Simulation summary

At the r2SCAN+rVV10 level, amorphous InGeSnWOx (In:Ge:Sn:W = 55:21:14:10) (remark: a learned potential made the glass) shows a phonon entropy at 300 K of 2.54 k_B per atom and a zero-point vibrational energy of 67.9 meV per atom.

According to r2SCAN+rVV10, amorphous AlBaOx (Al:Ba = 68:32) (remark: a learned potential made the glass) has a phonon entropy at 300 K of 2.33 k_B per atom and a zero-point vibrational energy of 77.1 meV per atom.

At the r2SCAN+rVV10 level, amorphous SiC (atomic ratio Si:C = 91:9, 2.411 g/cm3) (remark: a learned potential made the glass) shows a phonon entropy at 300 K of 2.31 k_B per atom and a zero-point vibrational energy of 64.9 meV per atom.

At the r2SCAN level, amorphous W–Si–N (50 at.% W, 11 at.% Si and 39 at.% N) (remark: a learned potential made the glass) shows a phonon entropy at 300 K of 2.83 k_B per atom and a zero-point vibrational energy of 61.4 meV per atom.

According to r2SCAN+rVV10, amorphous TaGaTiOx (Ta:Ga:Ti = 52:26:22) (remark: a learned potential made the glass) has a phonon entropy at 300 K of 2.36 k_B per atom and a zero-point vibrational energy of 72.5 meV per atom.

At the r2SCAN+rVV10 level, amorphous Sn29In28Zr25Ga18 oxide (remark: a learned potential made the glass) shows a phonon entropy at 300 K of 2.42 k_B per atom and a zero-point vibrational energy of 66.7 meV per atom.

According to r2SCAN+rVV10, amorphous Si0.146C0.854:H (11 at.% H, 2.265 g/cm3) (remark: a learned potential made the glass) has a phonon entropy at 300 K of 0.860 k_B per atom and a zero-point vibrational energy of 161 meV per atom.

At the r2SCAN+rVV10 level, amorphous NbTiWSiOx (Nb:Ti:W:Si = 62:20:11:7) (remark: a learned potential made the glass; the cells have voids) shows a phonon entropy at 300 K of 2.30 k_B per atom and a zero-point vibrational energy of 74.8 meV per atom.

At the r2SCAN+rVV10 level, amorphous BSrOx (B:Sr = 63:37) (remark: a learned potential made the glass) shows a phonon entropy at 300 K of 2.13 k_B per atom and a zero-point vibrational energy of 102 meV per atom.

At the r2SCAN+rVV10 level, amorphous Al-Hf-O-N (cation ratio Al:Hf = 92:8, N/(N+O) = 0.5) (remark: a learned potential made the glass) shows a phonon entropy at 300 K of 1.58 k_B per atom and a zero-point vibrational energy of 91.0 meV per atom.

According to r2SCAN+rVV10, amorphous Ta89Y11 oxide (remark: a learned potential made the glass) has a phonon entropy at 300 K of 2.49 k_B per atom and a zero-point vibrational energy of 70.7 meV per atom.

According to r2SCAN, amorphous Ti–Zr–Y–N (55 at.% Ti, 14 at.% Zr, 12 at.% Y and 19 at.% N) (remark: a learned potential made the glass; some cells are partly ordered) has a phonon entropy at 300 K of 3.34 k_B per atom and a zero-point vibrational energy of 45.1 meV per atom.

At the r2SCAN+rVV10 level, amorphous hafnium titanium lanthanum oxide (Ti/(Hf+Ti+La) = 0.13, La/(Hf+Ti+La) = 0.11) (remark: a learned potential made the glass) shows a phonon entropy at 300 K of 2.47 k_B per atom and a zero-point vibrational energy of 67.0 meV per atom.

According to r2SCAN+rVV10, amorphous LaHfAlOx (La:Hf:Al = 46:31:23) (remark: a learned potential made the glass) has a phonon entropy at 300 K of 2.65 k_B per atom and a zero-point vibrational energy of 64.0 meV per atom.

According to r2SCAN+rVV10, amorphous Hf-Sc-O-N (cation ratio Hf:Sc = 52:48, N/(N+O) = 0.5) (remark: a learned potential made the glass) has a phonon entropy at 300 K of 2.35 k_B per atom and a zero-point vibrational energy of 68.1 meV per atom.

At the r2SCAN+rVV10 level, amorphous Si:H (12 at.% H, 2.258 g/cm3) (remark: a learned potential made the glass) shows a phonon entropy at 300 K of 2.29 k_B per atom and a zero-point vibrational energy of 76.5 meV per atom.